Computed values

compound, symmetry, case, functional, result
BaIrRhO6, P312, -1% uniaxial strain along [0001], HISS+SOC, "energy relative to the unstrained cell 0.434 meV/atom; uniaxial stress, positive in tension -0.935 GPa"
Ca3WO6, P21/c, +0.75% shear strain between [100] and [010], DFT-PBEsol, energy relative to the unstrained cell 0.155 meV/atom; shear stress 0.523 GPa
In4N3P, Cm, +1.6% biaxial strain in the (001) plane, DFT-r2SCAN, "energy relative to the unstrained cell 4.736 meV/atom; mean in-plane stress, positive in tension 2.800 GPa"
MgCdHg2Se4, P3m1, -1% biaxial strain in the (0001) plane, DFT-r2SCAN, "energy relative to the unstrained cell 1.572 meV/atom; mean in-plane stress, positive in tension -0.830 GPa"
TlInZnSiTe4, I222, "+1.5% uniaxial strain along [100], other dimensions held", DFT-r2SCAN, "energy relative to the unstrained cell 1.337 meV/atom; uniaxial stress, positive in tension 0.915 GPa"
Y4CdAuZn2, Pmm2, +1.5% biaxial strain in the (100) plane, SevenNet-0 (machine-learned potential), "energy relative to the unstrained cell 2.461 meV/atom; mean in-plane stress, positive in tension 1.088 GPa"
K2ZrTiO6, Cm, +1.6% uniaxial strain along [100], PET-OMAD-S (machine-learned potential), "energy relative to the unstrained cell 1.008 meV/atom; uniaxial stress, positive in tension 1.536 GPa"
AlB3N4, P-43m, "-1.5% uniaxial strain along [110], other dimensions held", PET-OMAD-S+D3(BJ) (machine-learned potential), "energy relative to the unstrained cell 3.246 meV/atom; uniaxial stress, positive in tension -10.40 GPa"
InGaN2, P3m1, "-3% uniaxial strain along [0001], other dimensions held", DFT-PBEsol, "energy relative to the unstrained cell 12.64 meV/atom; uniaxial stress, positive in tension -9.573 GPa"
wurtzite indium antimonide, P6_3mc, +3.38% shear strain between [11-20] and [0001], BLYP, energy relative to the unstrained cell 1.964 meV/atom; shear stress 0.475 GPa
Ti3Co3Ge2Si, P-62m, -1% uniaxial strain along [11-20], PET-OMat-S (machine-learned potential), "energy relative to the unstrained cell 0.831 meV/atom; uniaxial stress, positive in tension -1.993 GPa"
niobium(V) oxide, C2/m, -0.8% uniaxial strain along [100], DFT-PBEsol, "energy relative to the unstrained cell 0.119 meV/atom; uniaxial stress, positive in tension -0.272 GPa"
scandium oxyiodide, C2/m, -3% biaxial strain in the (100) plane, PET-MAD-S 1.6+D3(BJ) (machine-learned potential), "energy relative to the unstrained cell 21.20 meV/atom; mean in-plane stress, positive in tension -5.406 GPa"
Cd3ZnSeTe3, R3m, -0.75% biaxial strain in the (10-10) plane, DFT-r2SCAN, "energy relative to the unstrained cell 0.800 meV/atom; mean in-plane stress, positive in tension -0.537 GPa"
InGaO3 II, -, "+1.6% biaxial strain in the (11-20) plane, other dimensions held", optPBE-vdW, "energy relative to the unstrained cell 6.402 meV/atom; mean in-plane stress, positive in tension 5.521 GPa"
Mo2Ir3Co3, Pm, +0.5% uniaxial strain along [100], PET-OMat-S (machine-learned potential), "energy relative to the unstrained cell 0.393 meV/atom; uniaxial stress, positive in tension 1.877 GPa"